First-principles data

Compound & Symmetry & Functional & Result \\
\hline
orthorhombic Mn$_4$HfGe$_6$ & Fmm2 & DFT-r2SCAN & E$_{hull}$ 260 meV atom⁻¹; cohesive energy (E$_{coh}$) 3.86 eV per atom; DOS(E$_F$) 0.56 per eV per atom; bare linear specific-heat coefficient γ$_b$ 14.6 mJ/(mol K²); density 7.94 g/cm^3; E$_{form}$ (SOC) 0.004 eV per atom \\
tetragonal cadmium diarsenide (CdAs2) & I4$_1$22 & PET-OMAD-S (machine-learned potential) & linear CTE α$_{avg}$ (300 K) 7.137 ×10⁻⁶ K⁻¹; Grüneisen parameter at 300 K 0.532; isobaric heat capacity C$_p$ at T = 300 K 71.79 J/(mol K); entropy at 298.15 K 121.59 J/(mol K) \\